crystal  symmetry  functional  result
HfRh2P2  P-3m1  PET-OMat-S (machine-learned potential)  cell volume 78.65 Å³; number of atoms in the cell 5
Ti7Al13  P4/mmm  r2SCAN  unit-cell volume (Z = 1) 315.0 Å³
Hg2CdS3  Cc  r2SCAN  conventional cell volume 619.4 Å³; number of atoms in the cell 24; volume per atom 25.81 Å³
ThTe2O6  Pbcn  r2SCAN+rVV10  unit-cell volume 522.0 Å³; number of atoms in the cell 36
Ag2HgSnSe3S  Cm  r2SCAN+rVV10  cell volume V 426.1 Å³; number of atoms in the cell 16
wurtzite InAs  P63mc  LDA  unit cell volume (Z = 2) 111.3 Å³
wurtzite magnesium telluride  -  r2SCAN+rVV10  conventional cell volume (Z = 2) 133.7 Å³
cubic double perovskite MgSr2TeO6  -  r2SCAN+D4+SOC  unit cell volume (40 atoms) 493.3 Å³